compound & symmetry & system & theory & surface energy γ [J/m²] \\
\hline
(010) AlCuTeSe surface & Cc & outermost layer AlTeSe, subsurface Cu & r2SCAN & 0.42 \\
(111) B2 BePd surface & Pm$\bar{3}$m & outermost layer a half-occupied layer of Pd, subsurface Be & r2SCAN & 2.08 \\